Within DFT (PBEsol), rhombohedral Al5AsP3Sb (R3m) is found to have a unit cell volume (hexagonal axes) of 675.1 Å³ and a number of formula units Z of 3.

Within PET-OMat-S (machine-learned potential), hexagonal Ag4HgSr (P-6m2) is found to have a unit cell volume (Z = 1) of 140.2 Å³.

Within hybrid DFT (HSE06), YbPd2Pt (P4/mmm) is found to have a unit cell volume (Z = 1) of 69.14 Å³.

tetragonal Ag3Cu2 (P4/mmm) was studied in EAM (force field), where its unit cell volume equals 149.3 Å³ and its number of atoms in the cell equals 10.

alpha-MoSi2 (I4/mmm) was studied in revPBE+D3, where its unit cell volume equals 77.04 Å³, its number of formula units Z equals 2 and its volume per atom equals 12.84 Å³.

orthorhombic C4Mg3Ru (Immm) was studied in MACE-MPA-0 (machine-learned potential), where its unit cell volume equals 180.4 Å³ and its number of atoms in the cell equals 16.

tetragonal copper gallium diselenide (P4/mmm) was studied in DFT (PBE), where its unit cell volume (Z = 1) equals 75.38 Å³.

VMoS4 (P-6m2) was studied in r²SCAN+rVV10, where its unit cell volume equals 107.2 Å³ and its number of atoms in the cell equals 6.

Within DFT (PBE), trigonal AsGa2Sb (P3m1) is found to have a unit cell volume of 107.8 Å³ and a number of atoms in the cell of 4.

Within DFT (r2SCAN), orthorhombic FeGe4Ni (Cmmm) is found to have a unit cell volume of 203.0 Å³ and a number of formula units Z of 2.

rhombohedral Ag2FPt (R3m) was studied in DFT (r2SCAN), where its unit cell volume (hexagonal axes) equals 710.9 Å³, its number of atoms in the cell equals 48 and its volume per atom equals 14.81 Å³.

Within PET-OMat-S (machine-learned potential), zinc-blende aluminum antimonide is found to have a unit cell volume (8 atoms) of 241.8 Å³ and a volume per atom of 30.22 Å³.